Simulation summary

Within r2SCAN with HSE06 band edges, interstitial H in Ba3Si4P6 in P21/m (in the growth that favours it most) is found to have a formation energy at the VBM for charge state +1 of 0.31 eV, a formation energy at the VBM for charge state 0 of 1.39 eV and a formation energy at the VBM for charge state -1 of 2.51 eV.
Within r²SCAN, CaNiAu in Imma is found to have a σ_abs/V for a small spherical nanoparticle in water at λ = 400–700 nm of 22 μm²/μm³ and a σ_abs/V for a small spherical nanoparticle in water at λ = 700–1350 nm of 4.7 μm²/μm³.
KAgBeBr4 in P21/m was studied in r2SCAN+rVV10 shifted to the HSE06 gap, where its direct absorption edge (α = 1 μm⁻¹) equals 4.84 eV, its theoretical onset energy in excess of the band gap E_g equals 0.42 eV, its direct absorption edge (α = 10 μm⁻¹) equals 5.55 eV, its α at 589 nm (direct transitions only) equals 0.00 per μm and its ideal solar conversion efficiency of a 0.5 micron thick PV cell without phonon-assisted absorption equals 0.0 %.
H in an interstitial position (H(i)) in YPS4 in I41/acd (at the allowed chemical potentials that minimize its formation energy) was studied in r2SCAN with HSE06 band edges, where its formation energy at the VBM for charge state +1 equals -0.35 eV, its formation energy at the VBM for charge state 0 equals 2.05 eV and its formation energy at the VBM for charge state -1 equals 4.02 eV.
Within r²SCAN, In4Al2NSbAs4 in Pm is found to have a volume per atom of 25.0 Å³/atom.
Within GGA-PBEsol, a (110) thin film of Y8RuCu2 (~10 Å thick, indexed on the ordered crystal's axes, outermost Y replaced by Gd) is found to have a work function Φ of 3.00 eV.
P-type carriers in β-MoGe2 in I4/mmm was studied in HSE06 + SOC, where its (PF/τ)_max (300 K) equals 0.24 ×10¹⁰ W/(m K² s), its (PF/τ)_max (600 K) equals 2.5 ×10¹⁰ W/(m K² s) and its (PF/τ)_max (900 K) equals 6.8 ×10¹⁰ W/(m K² s).
Mg2In2Te5 in P-3m1 (evaluated at temperature T = 300 K) was studied in r2SCAN+rVV10, where its median group speed of heat-carrying modes in the direction of poorest heat conduction equals 1.0 km s⁻¹ and its median lifetime of the phonons responsible for heat conduction along the hardest heat-flow direction equals 46 ps.
ordered Mg0.25Cd0.75Se0.25Te0.75 in Amm2 was studied in WC, where its volume per atom equals 32.7 Å³/atom.
Sc6Ge7Br in Pmmn was studied in r2SCAN+rVV10, where its formation energy per atom equals -0.89 eV atom⁻¹.
Within r2SCAN+rVV10, NaSrSb in P63/mmc is found to have a G of 24 GPa and a Young's modulus E of 57 GPa.
KAuPuS3 in Cmcm was studied in r2SCAN+rVV10, where its maximum spin moment within an atomic sphere equals 4.13 μ_B and its altermagnetic stabilisation energy, min E_other − min E_AM equals -28 meV per magnetic atom.
Within r2SCAN with HSE06 band edges, N on the O site (NO) in Sr2GaTaO6 in I4/m (4e Wyckoff site, (x, y, z) = (0, 0, 0.25)) (remark: further charges may be stable) is found to have a (2+/3+) level's depth below the conduction band minimum of 4.99 eV, a (0/2+) level relative to the valence band maximum of 1.42 eV, a (0/2+) level's depth below the conduction band minimum of 4.24 eV, an acceptor ionization energy (1-/0) of 1.80 eV and a (1-/0) level's depth below the conduction band minimum of 3.86 eV.
Within r2SCAN+rVV10, a neutral S vacancy in In2TeS4 in I4/m (S-rich) is found to have an unrelaxed defect formation energy of 2.79 eV and a net magnetic moment change Δμ of 0.0 μ_B.
double perovskite Sr2CoTeO6 (evaluated at temperature T = 600 K) was studied in r2SCAN+U, where its phononic part of the thermal conductivity for heat flow along the crystallographic a axis equals 1.6 W m-1 K-1, its κ_L along b equals 1.6 W m-1 K-1 and its κ_lat (c axis) equals 1.6 W m-1 K-1.
Within r²SCAN, Zr4Ir3Pd in Pm is found to have an unscreened free-electron (Drude) plasma energy of 3.23 eV, a lowest principal unscreened plasma frequency of 2.91 eV, a position of the lowest plasmon resonance of 13.68 eV, an α_s (opaque sample) of 45 %, a T_lum (film thickness 10 nm) of 22 % and a hyperbolic window width of 0.00 eV.